compound; symmetry; system; method; remark; result
ordered Mg0.2Cd0.8S; R3m; hole-type charge carriers; r2SCAN + spin-orbit coupling; -; "900 K Seebeck coefficient when doped to 1e+18 carriers per cubic centimeter 717 μV K⁻¹; 900 K Seebeck coefficient when doped to 1e+19 carriers per cubic centimeter 519 μV K⁻¹; 900 K Seebeck coefficient when doped to 1e+20 carriers per cubic centimeter 324 μV K⁻¹; 900 K Seebeck coefficient when doped to 1e+21 carriers per cubic centimeter 158 μV K⁻¹"
lithium azide; C2/m; electron transport; HSE06 + spin-orbit coupling; -; "900 K Seebeck coefficient when doped to 1e+18 carriers per cubic centimeter -786 μV K⁻¹; 900 K Seebeck coefficient when doped to 1e+19 carriers per cubic centimeter -588 μV K⁻¹; 900 K Seebeck coefficient when doped to 1e+20 carriers per cubic centimeter -392 μV K⁻¹; 900 K Seebeck coefficient when doped to 1e+21 carriers per cubic centimeter -213 μV K⁻¹"
BaSr2Ti2O7; I4/mmm; holes; HSE06 + spin-orbit coupling; -; "900 K Seebeck coefficient when doped to 1e+18 carriers per cubic centimeter 842 μV K⁻¹; 900 K Seebeck coefficient when doped to 1e+19 carriers per cubic centimeter 643 μV K⁻¹; 900 K Seebeck coefficient when doped to 1e+20 carriers per cubic centimeter 446 μV K⁻¹; 900 K Seebeck coefficient when doped to 1e+21 carriers per cubic centimeter 259 μV K⁻¹"
lithium oxide; P4_2/mnm; electron transport; HSE06 + spin-orbit coupling; -; "900 K Seebeck coefficient when doped to 1e+18 carriers per cubic centimeter -631 μV K⁻¹; 900 K Seebeck coefficient when doped to 1e+19 carriers per cubic centimeter -433 μV K⁻¹; 900 K Seebeck coefficient when doped to 1e+20 carriers per cubic centimeter -240 μV K⁻¹; 900 K Seebeck coefficient when doped to 1e+21 carriers per cubic centimeter -85 μV K⁻¹"
Bi2TeO6; P2_1/c; hole-type charge carriers; r2SCAN + spin-orbit coupling; The holes are so heavy that they may hop rather than move in bands, which the calculation assumes; "900 K Seebeck coefficient when doped to 1e+18 carriers per cubic centimeter 887 μV K⁻¹; 900 K Seebeck coefficient when doped to 1e+19 carriers per cubic centimeter 689 μV K⁻¹; 900 K Seebeck coefficient when doped to 1e+20 carriers per cubic centimeter 490 μV K⁻¹; 900 K Seebeck coefficient when doped to 1e+21 carriers per cubic centimeter 292 μV K⁻¹"
CuLaTeS; P2_1/c; electron transport; r2SCAN + spin-orbit coupling; The undoped crystal's own electrons and holes change the coefficient by 10 μV/K or more up to 10¹⁸ per cm³ at 600 K and up to 10¹⁹ at 900 K, and the second set's often at heavier doping and lower temperature too. Those values hang on the gap, and on giving electrons and holes the same relaxation time. r2SCAN usually makes a gap too narrow. HSE06 gives these bands a gap of 0.87 eV; "900 K Seebeck coefficient when doped to 1e+18 carriers per cubic centimeter -138 μV K⁻¹; 900 K Seebeck coefficient when doped to 1e+19 carriers per cubic centimeter -346 μV K⁻¹; 900 K Seebeck coefficient when doped to 1e+20 carriers per cubic centimeter -201 μV K⁻¹; 900 K Seebeck coefficient when doped to 1e+21 carriers per cubic centimeter -62 μV K⁻¹"
La2GeI2; R-3m; electron transport; HSE06 + spin-orbit coupling; -; "900 K Seebeck coefficient when doped to 1e+18 carriers per cubic centimeter -256 μV K⁻¹; 900 K Seebeck coefficient when doped to 1e+19 carriers per cubic centimeter -353 μV K⁻¹; 900 K Seebeck coefficient when doped to 1e+20 carriers per cubic centimeter -274 μV K⁻¹; 900 K Seebeck coefficient when doped to 1e+21 carriers per cubic centimeter -90 μV K⁻¹"
Ru3ZrC; Pm-3m; hole-type charge carriers; r2SCAN + spin-orbit coupling; The undoped crystal's own electrons and holes change the coefficient by 10 μV/K or more up to 10²¹ per cm³ at 300 K, up to 10²¹ at 600 K and up to 10²¹ at 900 K, and the second set's often at heavier doping and lower temperature too. Those values hang on the overlap, and on giving electrons and holes the same relaxation time. r2SCAN can close a real gap. HSE06 gives these bands no gap; "900 K Seebeck coefficient when doped to 1e+18 carriers per cubic centimeter 2 μV K⁻¹; 900 K Seebeck coefficient when doped to 1e+19 carriers per cubic centimeter 2 μV K⁻¹; 900 K Seebeck coefficient when doped to 1e+20 carriers per cubic centimeter 2 μV K⁻¹; 900 K Seebeck coefficient when doped to 1e+21 carriers per cubic centimeter 2 μV K⁻¹"
SnSr2Te3; Immm; electron transport; r2SCAN + spin-orbit coupling; -; "900 K Seebeck coefficient when doped to 1e+18 carriers per cubic centimeter -618 μV K⁻¹; 900 K Seebeck coefficient when doped to 1e+19 carriers per cubic centimeter -423 μV K⁻¹; 900 K Seebeck coefficient when doped to 1e+20 carriers per cubic centimeter -229 μV K⁻¹; 900 K Seebeck coefficient when doped to 1e+21 carriers per cubic centimeter -58 μV K⁻¹"
β-Zn2BaP2; -; hole-type charge carriers; HSE06 + spin-orbit coupling; -; "900 K Seebeck coefficient when doped to 1e+18 carriers per cubic centimeter 27 μV K⁻¹; 900 K Seebeck coefficient when doped to 1e+19 carriers per cubic centimeter 369 μV K⁻¹; 900 K Seebeck coefficient when doped to 1e+20 carriers per cubic centimeter 241 μV K⁻¹; 900 K Seebeck coefficient when doped to 1e+21 carriers per cubic centimeter 140 μV K⁻¹"
Ga2Ag2TeSe3; C2; electron transport; HSE06 + spin-orbit coupling; -; "900 K Seebeck coefficient when doped to 1e+18 carriers per cubic centimeter -369 μV K⁻¹; 900 K Seebeck coefficient when doped to 1e+19 carriers per cubic centimeter -185 μV K⁻¹; 900 K Seebeck coefficient when doped to 1e+20 carriers per cubic centimeter -65 μV K⁻¹"
GaZn2AsO6; C2/c; electron transport; r2SCAN + spin-orbit coupling; -; "900 K Seebeck coefficient when doped to 1e+18 carriers per cubic centimeter -468 μV K⁻¹; 900 K Seebeck coefficient when doped to 1e+19 carriers per cubic centimeter -274 μV K⁻¹; 900 K Seebeck coefficient when doped to 1e+20 carriers per cubic centimeter -109 μV K⁻¹"